Simulation summary

DFT (PBEsol) predicts that NbAg3S2TeSe in Cm, monoclinic has a volume of the conventional unit cell of 440.8 Å³ and a number of formula units Z of 2.
vdW-DF3-opt2 predicts that MgScCu2 in P4/mmm has a cell volume of 64.21 Å³, a number of atoms in the cell of 4 and a volume per atom of 16.05 Å³.
PET-OMat-S (machine-learned potential) predicts that In2Al2NSb3 in Pmm2 has a cell volume of 214.7 Å³ and a number of formula units Z of 1.
HSE06+D3 predicts that GaIn2Se2S in P3m1, trigonal has a volume of the conventional unit cell (12 atoms) of 327.5 Å³.
r2SCAN meta-GGA gives Li2Sc3P3S in P4/mmm a cell volume V (Z = 3) of 470.6 Å³.
HSE06 hybrid DFT gives YPd in Cmcm a volume of the unit cell (8 atoms) of 179.3 Å³ and a volume per atom of 22.42 Å³.
DFT (PBEsol) gives In3Sb2As in I4/mmm, tetragonal a unit-cell volume (Z = 2) of 308.5 Å³.
r2SCAN meta-GGA gives ReCdBa2O6 in Fm-3m, cubic a volume of the unit cell (40 atoms) of 580.0 Å³.